Simulation summary

Calculations on La₃CdAlS₇ [#173] with r²SCAN (remark: signs depend on the cell's orientation) yield a r13 Pockels coefficient of -2.10 pm/V, a r51 Pockels coefficient of -0.25 pm/V, a r41 Pockels coefficient of -0.07 pm/V and a r33 Pockels coefficient of -0.04 pm/V.
With r²SCAN, we obtain for TiRhSn [#8] (remark: signs depend on the cell's orientation) a r33 Pockels coefficient of 2.36 pm/V, a r23 Pockels coefficient of 1.60 pm/V, a r51 Pockels coefficient of 1.14 pm/V, a r42 Pockels coefficient of 1.11 pm/V, a r31 Pockels coefficient of -1.09 pm/V and a r21 Pockels coefficient of 1.04 pm/V.
With r²SCAN, we obtain for ordered CuIn₀.₅Al₀.₅Se₀.₅S₁.₅ [#1] (remark: signs depend on the cell's orientation) a r51 Pockels coefficient of -0.92 pm/V, a r43 Pockels coefficient of 0.78 pm/V, a r13 Pockels coefficient of -0.72 pm/V, a r32 Pockels coefficient of 0.56 pm/V, a r33 Pockels coefficient of 0.48 pm/V and a r61 Pockels coefficient of 0.39 pm/V.
Calculations on CeHf3O8 [P1] with r²SCAN (remark: signs depend on the cell's orientation) yield a r53 Pockels coefficient of 0.56 pm/V, a r41 Pockels coefficient of 0.44 pm/V, a r63 Pockels coefficient of 0.37 pm/V, a r52 Pockels coefficient of 0.28 pm/V, a r42 Pockels coefficient of -0.14 pm/V and a r23 Pockels coefficient of 0.06 pm/V.
Calculations on alpha-Bi(SeO₃)Cl with r²SCAN (remark: signs depend on the cell's orientation) yield a r52 Pockels coefficient of 4.00 pm/V, a r63 Pockels coefficient of 3.02 pm/V and a r41 Pockels coefficient of 2.17 pm/V.
With r2SCAN and r2SCAN+rVV10, we obtain for BiInSe₃ [#36] (remark: signs depend on the cell's orientation) a r33 Pockels coefficient of 14.2 pm/V, a r23 Pockels coefficient of -6.91 pm/V, a r13 Pockels coefficient of -5.71 pm/V, a r51 Pockels coefficient of -4.91 pm/V and a r42 Pockels coefficient of 2.16 pm/V.
With r²SCAN, we obtain for CaZrV₂O₈ [#119] (remark: signs depend on the cell's orientation) a r13 Pockels coefficient of 4.91 pm/V and a r51 Pockels coefficient of 3.68 pm/V.
With r²SCAN, we obtain for K₄BaSi₃O₉ [#40] (remark: signs depend on the cell's orientation) a r33 Pockels coefficient of 1.04 pm/V, a r13 Pockels coefficient of -0.61 pm/V, a r23 Pockels coefficient of -0.56 pm/V, a r51 Pockels coefficient of -0.45 pm/V and a r42 Pockels coefficient of -0.40 pm/V.
With r2SCAN and r2SCAN+rVV10, we obtain for HgCd3Te4 [P-43m] (remark: signs depend on the cell's orientation) a r41 Pockels coefficient of -9.39 pm/V.
Calculations on SrWN3 [P1] with r²SCAN (remark: signs depend on the cell's orientation) yield a r61 Pockels coefficient of -2.01 pm/V, a r42 Pockels coefficient of -1.72 pm/V, a r23 Pockels coefficient of -1.70 pm/V, a r31 Pockels coefficient of 1.60 pm/V, a r43 Pockels coefficient of 1.46 pm/V and a r12 Pockels coefficient of 1.16 pm/V.
With r2SCAN and r2SCAN+rVV10, we obtain for defect chalcopyrite ZnGa₂Te₄ (remark: signs depend on the cell's orientation) a r41 Pockels coefficient of -4.89 pm/V, a r63 Pockels coefficient of -4.87 pm/V, a r51 Pockels coefficient of 0.84 pm/V and a r13 Pockels coefficient of 0.70 pm/V.
With r²SCAN, we obtain for ordered Cd₀.₂Zn₀.₈O [#119] (remark: signs depend on the cell's orientation) a r13 Pockels coefficient of -5.85 pm/V and a r51 Pockels coefficient of -5.09 pm/V.